Calculated properties

1. CdClI (P2/m): rev-vdW-DF2 unit cell volume (Z = 2) 183.2 Å³
2. AlB2-type thorium disilicide: PET-OMATPES (a learned potential that was trained on r2SCAN), at its own relaxed structure and not DFT's unit cell volume 61.17 Å³, number of atoms in the cell 3
3. InGa2Se3 (Cm): PET-OMat-S+D3(BJ) (machine-learned potential) unit cell volume (24 atoms) 625.3 Å³
4. BaAu₂GaAl (P4/nmm): r2SCAN unit cell volume 227.7 Å³, number of formula units Z 2, volume per atom 22.77 Å³
5. Pt₂Au₂IrO₅ (Pmn2₁): r2SCAN unit cell volume 500.8 Å³, number of atoms in the cell 40, volume per atom 12.52 Å³
6. Ni₂CuGa (P4/mmm): WC unit cell volume (Z = 1) 45.43 Å³
7. Sc₂Al₃Ge (R-3m): AM05 unit cell volume (hexagonal axes, 18 atoms) 313.3 Å³, volume per atom 17.41 Å³
8. K₃SbO₄ (Imm2): r2SCAN unit cell volume (16 atoms) 362.8 Å³, volume per atom 22.67 Å³
9. Zr₂V₂CN (P2/m): r2SCAN+D3(BJ) unit cell volume (6 atoms) 80.47 Å³
10. elpasolite Cs₂NaLaF₆: r2SCAN unit cell volume 791.6 Å³, number of formula units Z 4
11. Ba4OF6 (P42/nmc): r2SCAN unit cell volume 473.7 Å³, number of formula units Z 2
12. NbRh3 (Pm-3m): r2SCAN+D3 unit cell volume 57.04 Å³, number of formula units Z 1
13. Y2ScMg (P4mm): r2SCAN unit cell volume (4 atoms) 114.2 Å³
14. NbW3 (Pm-3m): PBE unit cell volume 67.94 Å³, number of formula units Z 1, volume per atom 16.98 Å³
15. CsRbBiTlCl₆ (F-43m): PET-MAD-S 1.6 (machine-learned potential) unit cell volume (Z = 4) 1473 Å³, volume per atom 36.83 Å³
16. CuBe2GaTe4 (I-42m): r2SCAN+rVV10 unit cell volume 393.6 Å³, number of formula units Z 2
17. LuScGe₂O₇ (C2): r2SCAN unit cell volume (22 atoms) 286.2 Å³
18. ScInAlN₃ (P3m1): PBEsol unit cell volume (6 atoms) 64.04 Å³
19. K₈Li₆Be₆GeF₃₀ (P3): r2SCAN+rVV10 unit cell volume (51 atoms) 785.4 Å³
20. marcasite-type ruthenium diantimonide (Pnnm): PBE unit cell volume (Z = 2) 130.3 Å³
21. ZnLa₅S₈ (I-4): r2SCAN+SOC unit cell volume (Z = 2) 665.8 Å³
22. K5AgSe3 (P-62m): PET-OMat-S (machine-learned potential) unit cell volume 340.1 Å³, number of atoms in the cell 9
23. Rh3Zn (P4/mmm): HSE06 unit cell volume (Z = 1) 54.12 Å³, volume per atom 13.53 Å³
24. TiZrGeSe6 (R3): rVV10 unit cell volume (hexagonal axes) 658.4 Å³, number of formula units Z 3
25. boron nitride (Fmm2): rev-vdW-DF2 unit cell volume (Z = 4) 72.11 Å³
26. TcRhSi₂ (P2₁): r2SCAN unit cell volume 106.2 Å³, number of atoms in the cell 8
27. SnSi₃Ge₄ (P-43m): GFN1-xTB (tight binding) unit cell volume 192.6 Å³, number of formula units Z 1
28. Cs3Ir2Ge2 (I4/mmm): r2SCAN+rVV10 unit cell volume 590.5 Å³, number of formula units Z 2
29. Cs₂LiTlF₆ (C2/m): r2SCAN unit cell volume (Z = 4) 718.4 Å³
30. ordered K₀.₅Li₀.₅CuCl₂ (I222): r2SCAN unit cell volume 378.5 Å³, number of atoms in the cell 16, volume per atom 23.66 Å³
31. Bi₃Al₅O₁₂ (Ia-3d): r2SCAN unit cell volume (160 atoms) 1846 Å³
32. erbium(III) sulfide (Pnma): HSE06 unit cell volume (Z = 4) 416.6 Å³, volume per atom 20.83 Å³